Calculations on CsCl-type InRh (-3% equibiaxial strain in (001), other strain components zero) with DFT-HSE06 yield a calculated energy gap of 0.00 eV.
Calculations on Ga5Ru6Cr (space group Immm) with DFT-r2SCAN yield a calculated energy gap of 0.00 eV.
With DFT-HSE06, we obtain for N4H14S2O8 (space group P-1) a calculated energy gap of 7.39 eV.
With DFT-HSE06, we obtain for NpAg3Br6Cl2 (space group C2/m) a calculated energy gap of 0.00 eV.
Calculations on Ga2BeS4 (space group I-4) with G0W0 with spin-orbit coupling yield a calculated energy gap of 4.40 eV.
Calculations on Mn2Sb3O6Cl (space group P2/c) with DFT-HSE06 yield a calculated energy gap of 3.25 eV.
With DFT-r2SCAN, we obtain for GaPdZnO4 (space group C2/m) a calculated energy gap of 0.00 eV.
Calculations on AlMoSi (space group I4mm) with DFT-r2SCAN yield a calculated energy gap of 0.00 eV.
With DFT-PBEsol, we obtain for MgSnO3 (space group Pnma) (on the lattice of CdSnO3) a calculated energy gap of 1.51 eV. When MgSnO3 (phase not stated) is measured, the optical gap is 3.38 eV (film, direct allowed, spray-deposited from 1:1 Mg:Sn solution, annealed at 500 C, Tauc plot).
With DFT-HSE06, we obtain for Mg3CdO4 (space group R-3m) a calculated energy gap of 3.97 eV.
With DFT-HSE06, we obtain for Mg4TaNbN6 (space group Cm) (at 7.5 GPa) a calculated energy gap of 2.76 eV.
Calculations on Cu3As (space group P-3m1) with DFT-r2SCAN yield a calculated energy gap of 0.00 eV.
With HSEsol, we obtain for platinum diphosphide (space group C2/c) a calculated energy gap of 0.57 eV.
Calculations on Zn2GeSiP4 (space group I-4) with DFT-HSE06 yield a calculated energy gap of 1.94 eV.
Calculations on ZrTeO5 (space group C2/c) with DFT-HSE06 yield a calculated energy gap of 3.67 eV.
With HISS, we obtain for Pt3PdSi4 (space group Pm) a calculated energy gap of 0.00 eV.
With DFT-HSE06, we obtain for AuCuO2 (space group R-3m) a calculated energy gap of 0.00 eV.
Calculations on TlBa2YF8 (space group I-4m2) with DFT-HSE06 yield a calculated energy gap of 5.82 eV.
With DFT-HSE06, we obtain for AlIrRuZr (space group F-43m) a calculated energy gap of 0.69 eV.
Calculations on Al2Co3Sc (space group P-3m1) with DFT-r2SCAN yield a calculated energy gap of 0.00 eV.
Calculations on LaCaSi2 (space group Cmcm) (in the BaLaSi2 lattice) with DFT-HSE06 yield a calculated energy gap of 0.00 eV.
Calculations on Bi2MgTiO6 (space group P21/c) with DD-r²SCANH with spin-orbit coupling yield a calculated energy gap of 3.24 eV.
Calculations on Na3PbIn3Br8 (space group R-3m) with DFT-HSE06 yield a calculated energy gap of 2.90 eV.
Calculations on Zn2Si2PAs3 (space group C2) (ε_biax = +1% in the (001) plane) with GW (G₀W₀@r²SCAN) yield a calculated energy gap of 1.76 eV.